LaAl4 (space group I4/mmm)
functional: DFT (r2SCAN)
net spin moment: 0.0 μ_B/atom

CoIr (space group I41/amd)
functional: DFT (r2SCAN)
net spin moment: 0.9 μ_B/atom

AcNpN2F (space group P4/nmm)
functional: DFT (r2SCAN)
net spin moment: 0.6 μ_B/atom

NdPaO4 (space group Fd-3m)
functional: DFT (r2SCAN)
remark: 4f moments left out
net spin moment: 0.0 μ_B/atom

Ti2Mn3Ge (space group P63/mmc)
functional: DFT (r2SCAN)
net spin moment: 0.2 μ_B/atom

Co15O28 (space group P-1)
functional: r²SCAN+U
net spin moment: 0.0 μ_B/atom

Ag2MnCl4 (space group I-4)
functional: sX-LDA
net spin moment: 0.7 μ_B/atom

Ti3CrGe4 (space group R-3m)
functional: SCAN+rVV10
net spin moment: 0.3 μ_B/atom

LaMgCo (space group P-62m)
functional: DFT (r2SCAN)
net spin moment: 0.0 μ_B/atom

SrCa3Ti4O12 (space group Pm)
functional: DFT (r2SCAN)
net spin moment: 0.0 μ_B/atom

CoAu3Sn6 (space group P21/c)
functional: DFT (r2SCAN)
net spin moment: 0.0 μ_B/atom

Sn3Se4 (space group R-3m)
functional: r²SCAN+rVV10
net spin moment: 0.0 μ_B/atom